Simulation summary

| Formula | Space group | Functional | Lowest optical phonon at the zone centre (negative if imaginary) [cm⁻¹] |
|---|---|---|---|
| tetragonal NNb2Ti | No. 129 | r2SCAN | 84.87 |
| LiBa2TiO6 | Fm-3m | PBEsol | 112.4 |